Computed values

compound; space group; functional; largest altermagnetic splitting between spin-up and spin-down bands [eV]; avg. altermagnetic splitting ΔE_avg [eV]; energy of the lowest non-altermagnetic order relative to the lowest altermagnetic order [meV per magnetic atom]
Br3 Fe1; R-3c; r2SCAN+U+rVV10; 0.22; 0.035; 33.2